First-principles data

We ran GLLB-SC on trigonal CdPbSe<sub>2</sub> (No. 156) and found that its m<sub>e</sub>* is 0.40 m_0. When orthorhombic Ca<sub>3</sub>In<sub>3</sub>Zn<sub>8</sub> (No. 71) is calculated with r²SCAN, the rigidity modulus is 30.5 GPa, the Young's modulus E is 77.8 GPa, the Poisson's ratio σ is 0.27, the theoretical density is 5.78 g/cm3, the bulk modulus is 57.5 GPa and the universal anisotropy index A^U is 1.0. When monoclinic LaRb<sub>3</sub>Te<sub>6</sub>Y<sub>2</sub> (No. 12) is calculated with r2SCAN+rVV10, the mean atoms-in-molecules (AIM) basin volume for Rb is 29.9 Å3, the mean atoms-in-molecules (AIM) basin volume for La is 23.6 Å3, the mean atoms-in-molecules (AIM) basin volume for Y is 16.8 Å3 and the mean atoms-in-molecules (AIM) basin volume for Te is 51.6 Å3. We ran r²SCAN on Pd7Ge (Fm-3m) and found that its theoretical density is 11.42 g/cm3, its energy relative to competing phases is 49 meV atom⁻¹, its cohesive energy is 4.25 eV per atom and its DOS at E<sub>F</sub> is 1.22 per eV per atom. When C14H8AuFeN7 (C2/m) is calculated with r2SCAN+rVV10, the E_above_hull is 211 meV atom⁻¹, the cohesive energy is 5.39 eV per atom, the theoretical density is 2.51 g/cm3 and the formation enthalpy with spin-orbit coupling is 0.060 eV per atom. When cubic Mg<sub>23</sub>TeY<sub>6</sub> (No. 225) is calculated with r²SCAN, the unscreened Drude ħω_p is 2.33 eV, the lowest bulk plasmon energy is 11.61 eV, the negative of the ratio of the real to the imaginary part of the permittivity at 633 nm is 0.44, the α<sub>s</sub> (opaque sample) is 32 %, the T<sub>vis</sub> of a 10 nm film is 22 % and the mean imaginary part of the interband dielectric function from 800 to 2500 nm is 53. When rhombohedral RbCeIn2Cl6 (No. 146) is calculated with r2SCAN+U, the magnetization is 0.033 T. When SbSCl (Pnma) is calculated with r2SCAN+rVV10, the enthalpy of formation is -0.7 eV per atom. When tetragonal Ca<sub>2</sub>Ga<sub>2</sub>MgPd<sub>5</sub> (No. 127) is calculated with r²SCAN, the absolute value of the nuclear quadrupole coupling constant of magnesium is 1.82 MHz, the Mg NQR frequency ν<sub>NQR</sub> (highest line) is 0.547 MHz, the zz component of the Ga electric-field-gradient tensor in its principal axis system is -3.60 ×10²¹ V/m², the EFG asymmetry parameter η at the Ga site is 0.18, the absolute value of the nuclear quadrupole coupling constant of gallium is 14.9 MHz and the Ga NQR frequency ν<sub>NQR</sub> (highest line) is 7.49 MHz. We ran r²SCAN on orthorhombic IrMo<sub>5</sub>V<sub>6</sub> (No. 71) and found that its enthalpy of formation is -0.3 eV per atom. We ran HSE06 on CuMn2SnCl8 (P2/m) and found that its calculated smallest direct gap is 0.76 eV. We ran HSE06+BSE on CsKBe2Br6 (Cm) (-0.75% biaxial strain in the (100) plane) and found that its binding energy of the lowest Q = 0 exciton is 0.695 eV, its lowest dipole-allowed exciton energy is 5.067 eV and its refractive index at λ = 589 nm from the Bethe–Salpeter equation is 1.866. We ran r²SCAN on tetragonal GeLa<sub>4</sub>Ru<sub>4</sub>Si<sub>3</sub> (No. 107) and found that its average volume per atom is 22 Å^3/atom. When ferrite (Fe) is calculated with r²SCAN, the real part of the dielectric function at 633 nm is -0.11 and the Im(ε) at 633 nm is 18. When orthorhombic Al<sub>5</sub>PtRhSr (No. 44) is calculated with r²SCAN, the enthalpy of formation is -0.8 eV per atom. We ran r2SCAN+U on rhombohedral MgNi<sub>4</sub>O<sub>8</sub> (No. 166) and found that its rigidity modulus is 76.5 GPa, its Young's modulus E is 191 GPa, its Poisson's ratio σ is 0.25, its theoretical density is 4.81 g/cm3, its bulk modulus is 120 GPa and its universal anisotropy index A^U is 1.1. We ran r²SCAN on rhombohedral Ca<sub>2</sub>RhZn<sub>3</sub> (No. 166) and found that its elastic constant C<sub>11</sub> is 111 GPa, its elastic constant C<sub>12</sub> is 49.7 GPa, its elastic constant C<sub>13</sub> is 52.8 GPa, its elastic constant C<sub>33</sub> is 137 GPa, its elastic constant C<sub>44</sub> is 37.1 GPa and its elastic constant C<sub>14</sub> is 9.5 GPa. When the (111) surface of cubic CuHfInNi (No. 216) (terminated by Cu over Hf) is calculated with r²SCAN, the work function is 4.4 eV. When Bi3Se4 (C2/m) is calculated with r2SCAN+rVV10, the real part of the dielectric function at 633 nm is 17 and the Im(ε) at 633 nm is 12. When cubic AlCsH<sub>6</sub>NaRb (No. 216) (+0.5% biaxial strain in the (001) plane) is calculated with r²SCAN, the low-frequency dielectric constant is 8. When monoclinic BaCl<sub>8</sub>Na<sub>2</sub>Np (No. 10) is calculated with r2SCAN+rVV10 shifted to the HSE06 gap, the refractive index n for 589 nm light polarised at 39° to the c axis is 1.72, the refractive index n<sub>b</sub> at 589 nm is 1.74 and the refractive index at 589 nm for light polarized at 40° to a is 1.77. When orthorhombic MoSe<sub>5</sub>Sn (No. 29) is calculated with r2SCAN+rVV10, the magnetic moment per atom is 0.0 Bohr magnetons per atom. We ran r²SCAN on tetragonal AuBa<sub>2</sub>Pd (No. 123) and found that its zz component of the Ba electric-field-gradient tensor in its principal axis system is -0.06 ×10²¹ V/m², its EFG asymmetry parameter η at the Ba site is 0.00, its absolute value of the nuclear quadrupole coupling constant of barium is 0.338 MHz, its Ba NQR frequency ν<sub>NQR</sub> (highest line) is 0.169 MHz, its zz component of the Pd electric-field-gradient tensor in its principal axis system is 0.40 ×10²¹ V/m² and its EFG asymmetry parameter η at the Pd site is 0.00. When orthorhombic O<sub>6</sub>SSb<sub>2</sub> (No. 68) (on the lattice of Sb2SeO6) is calculated with TASK, the direction-averaged hole mass m<sub>h</sub> (harmonic mean) is 1.390 m_0 and the median photon energy of the optical transitions is 7.217 eV.